Simulation summary

rhombohedral magnesium hafnate (space group R3c)
functional: r2SCAN meta-GGA
refractive indices for light polarised (across c): 1.968
refractive indices for light polarised (along c): 1.942

tetragonal mercury indium selenide (space group I-4)
functional: r2SCAN meta-GGA
refractive indices for light polarised (across c): 2.787
refractive indices for light polarised (along c): 2.751

orthorhombic BaCaCdSb2 (space group Cmc21)
functional: r²SCAN and r²SCAN+rVV10
refractive indices for light polarised (along a): 3.285
refractive indices for light polarised (along b): 3.268
refractive indices for light polarised (along c): 3.195

Cu2Ga2TeS3 (space group C2)
functional: r2SCAN meta-GGA
refractive indices for light polarised (at θ = 23° from z and φ = 180° from x): 2.915
refractive indices for light polarised (along b): 2.921
refractive indices for light polarised (at θ = 67° from z and φ = 0° from x): 2.941